Calculated properties

formula & symmetry & method & result \\
\hline
magnesium rhodium tin oxide (MgRh$_2$SnO$_6$) & #146 & r2SCAN+SOC & valence spin splitting 75 meV; conduction spin splitting 5 meV; conduction spin splitting coefficient α 0.13 eV Å \\
Li$_2$O$_6$PoPt & #34 & r2SCAN+SOC & valence spin splitting 25 meV; valence spin splitting coefficient α 0.16 eV Å; conduction spin splitting 8 meV; conduction spin splitting coefficient α 0.20 eV Å \\
Y6ZnGe2S14 & P3 & r2SCAN+SOC & valence spin splitting 32 meV; conduction spin splitting 2 meV \\
barium yttrium gallium oxide (BaYGa$_3$O$_7$) & #35 & r2SCAN+SOC & valence spin splitting 0.00 meV; valence spin splitting coefficient α 0.05 eV Å; conduction spin splitting 0.00 meV \\
beta-NaFeO2-type lithium gallium selenide & - & r2SCAN+SOC & valence spin splitting 0.00 meV; valence spin splitting coefficient α 0.12 eV Å; conduction spin splitting 0.00 meV \\
C10H8CdN2O2S2 & P21/c & r2SCAN+SOC & valence spin splitting 0.00 meV; valence spin splitting coefficient α 0.00 eV Å; conduction spin splitting 0.00 meV; conduction spin splitting coefficient α 0.00 eV Å \\
MgNbRuGa intermetallic & #216 & r2SCAN+SOC & valence spin splitting 0.00 meV; conduction spin splitting 0.00 meV; conduction spin splitting coefficient α 0.07 eV Å \\
C$_5$H$_8$O$_3$S & #2 & r2SCAN+SOC & valence spin splitting 0.00 meV; valence spin splitting coefficient α 0.00 eV Å; conduction spin splitting 0.00 meV; conduction spin splitting coefficient α 0.00 eV Å \\
Fr$_3$HI$_2$ & #164 & r2SCAN+SOC & valence spin splitting 0.00 meV; valence spin splitting coefficient α 0.00 eV Å; conduction spin splitting 0.00 meV; conduction spin splitting coefficient α 0.00 eV Å \\
calcium hydride iodide & #129 & r2SCAN+SOC & valence spin splitting 0.00 meV; valence spin splitting coefficient α 0.00 eV Å; conduction spin splitting 0.00 meV; conduction spin splitting coefficient α 0.00 eV Å \\
CaC2 & I4/mmm & r2SCAN+SOC & valence spin splitting 0.00 meV; valence spin splitting coefficient α 0.00 eV Å; conduction spin splitting 0.00 meV; conduction spin splitting coefficient α 0.00 eV Å \\
BaBeFO$_4$P & #9 & r2SCAN+SOC & valence spin splitting 19 meV; valence spin splitting coefficient α 0.16 eV Å; conduction spin splitting 0.00 meV \\
C$_{17}$H$_{18}$N$_2$OS & #2 & r2SCAN+SOC & valence spin splitting 0.00 meV; valence spin splitting coefficient α 0.00 eV Å; conduction spin splitting 0.00 meV; conduction spin splitting coefficient α 0.00 eV Å \\
ordered Cs$_{0.5}$Rb$_{0.375}$Na$_{0.125}$H & #166 & r2SCAN+SOC & valence spin splitting 0.00 meV; valence spin splitting coefficient α 0.00 eV Å; conduction spin splitting 0.00 meV; conduction spin splitting coefficient α 0.00 eV Å \\
B$_2$H$_6$MgO$_7$ & #86 & r2SCAN+SOC & valence spin splitting 0.00 meV; valence spin splitting coefficient α 0.00 eV Å; conduction spin splitting 0.00 meV; conduction spin splitting coefficient α 0.00 eV Å \\
C$_4$H$_4$ClN$_3$ & #64 & r2SCAN+SOC & valence spin splitting 0.00 meV; valence spin splitting coefficient α 0.00 eV Å; conduction spin splitting 0.00 meV; conduction spin splitting coefficient α 0.00 eV Å \\
C$_{36}$H$_{36}$Fe$_2$O$_2$S$_2$Sn & #1 & r2SCAN+SOC & valence spin splitting 1 meV; conduction spin splitting 6 meV \\
sodium aluminum hydride (NaAlH$_3$) & #44 & r2SCAN+SOC & valence spin splitting 0.00 meV; conduction spin splitting 0.00 meV \\
At$_2$Cl$_2$Cs$_2$Pb & #139 & r2SCAN+SOC & valence spin splitting 0.00 meV; valence spin splitting coefficient α 0.00 eV Å; conduction spin splitting 0.00 meV; conduction spin splitting coefficient α 0.00 eV Å \\
francium potassium bromide (FrK$_4$Br$_5$) & #71 & r2SCAN+SOC & valence spin splitting 0.00 meV; valence spin splitting coefficient α 0.00 eV Å; conduction spin splitting 0.00 meV; conduction spin splitting coefficient α 0.00 eV Å \\
C11H10N2O2 & Cc & r2SCAN+SOC & valence spin splitting 0.00 meV; conduction spin splitting 0.00 meV \\
calcite-type cadmium carbonate & - & r2SCAN+SOC & valence spin splitting 0.00 meV; valence spin splitting coefficient α 0.00 eV Å; conduction spin splitting 0.00 meV; conduction spin splitting coefficient α 0.00 eV Å \\
sodium calcium gold oxide (Na$_3$Ca$_2$AuO$_6$) & #12 & r2SCAN+SOC & valence spin splitting 0.00 meV; valence spin splitting coefficient α 0.00 eV Å; conduction spin splitting 0.00 meV; conduction spin splitting coefficient α 0.00 eV Å \\
Ba3TeO4Cl2 & Amm2 & r2SCAN+SOC & valence spin splitting 12 meV; conduction spin splitting 68 meV \\
C$_2$H$_6$BaN$_8$O$_4$ & #15 & r2SCAN+SOC & valence spin splitting 0.00 meV; valence spin splitting coefficient α 0.00 eV Å; conduction spin splitting 0.00 meV; conduction spin splitting coefficient α 0.00 eV Å \\
ordered CaZr$_{0.5}$Ti$_{0.5}$GeO$_5$ & #2 & r2SCAN+SOC & valence spin splitting 0.00 meV; valence spin splitting coefficient α 0.00 eV Å; conduction spin splitting 0.00 meV; conduction spin splitting coefficient α 0.00 eV Å \\
LiLa2ScS5 & Cmc21 & r2SCAN+SOC & valence spin splitting 0.00 meV; valence spin splitting coefficient α 0.15 eV Å; conduction spin splitting 0.00 meV \\
Cs$_3$O$_8$Se$_2$Tl & #164 & r2SCAN+SOC & valence spin splitting 0.00 meV; valence spin splitting coefficient α 0.00 eV Å; conduction spin splitting 0.00 meV; conduction spin splitting coefficient α 0.00 eV Å \\
C$_{16}$H$_{16}$N$_6$ & #14 & r2SCAN+SOC & valence spin splitting 0.00 meV; valence spin splitting coefficient α 0.00 eV Å; conduction spin splitting 0.00 meV; conduction spin splitting coefficient α 0.00 eV Å \\
C$_{22}$H$_{12}$N$_2$ & #14 & r2SCAN+SOC & valence spin splitting 0.00 meV; valence spin splitting coefficient α 0.00 eV Å; conduction spin splitting 0.00 meV; conduction spin splitting coefficient α 0.00 eV Å \\
TlAuBr2 & C2/m & r2SCAN+SOC & valence spin splitting 0.00 meV; valence spin splitting coefficient α 0.00 eV Å; conduction spin splitting 0.00 meV; conduction spin splitting coefficient α 0.00 eV Å \\
ordered In$_{0.5}$Al$_{0.5}$Se & #8 & r2SCAN+SOC & valence spin splitting 0.00 meV; valence spin splitting coefficient α 0.06 eV Å; conduction spin splitting 32 meV \\